formula & space group & functional & result \\
\hline
CoTa2O6 & P42/mnm & PBE0 & volume of the conventional unit cell (18 atoms) 206.1 Å³ \\
Ag2GaSn & P-6m2 & PET-OMAD-S (machine-learned potential) & cell volume 76.13 Å³; number of formula units Z 1 \\